Compound & Space group & Functional & Remark & Result \\
\hline
ordered Sc0.5Al0.5N & P3m1 & PET-OMAD-S+D3(BJ) (machine-learned potential) & - & volume of the conventional unit cell (4 atoms) 47.98 Å³ \\
CuSn2 & Pnnm & MACE-MPA-0 (machine-learned potential) & doubtful: it relaxed to a cell whose proportions differ from the given one's by over 8% & cell volume 139.6 Å³; number of atoms in the cell 6 \\
AuSi & Cmcm & r2SCAN+rVV10 & - & volume of the conventional unit cell 330.7 Å³; number of formula units Z 8; volume per atom 20.67 Å³ \\
MgSnP2O7 & P2_1/c & r²SCAN & - & unit cell volume (Z = 4) 574.6 Å³ \\
BaH2Cu3V2O10 & C2/m & GGA-PBEsol & - & cell volume (36 atoms) 414.7 Å³ \\
IrCo2Pt & I-4m2 & GGA-PBEsol & - & unit cell volume 100.5 Å³; number of formula units Z 2 \\
fcc hafnium & - & GGA-PBEsol & - & unit cell volume (4 atoms) 85.92 Å³ \\
CsGd2F7 & Cmmm & r²SCAN & - & volume of the conventional unit cell (Z = 2) 373.0 Å³ \\
ordered Si0.75Ge0.25O2 & Cc & r²SCAN & - & unit cell volume 572.6 Å³; number of atoms in the cell 48 \\
Rb7NaBaCu & P-3m1 & r²SCAN & - & unit-cell volume (Z = 2) 1457 Å³ \\
ZrTa2AlC2 & P6_3/mmc & r²SCAN & - & conventional cell volume 166.9 Å³; number of atoms in the cell 12 \\
Ta3WS8 & R3m & r2SCAN+rVV10 & - & unit cell volume (hexagonal axes, 36 atoms) 688.3 Å³; volume per atom 19.12 Å³ \\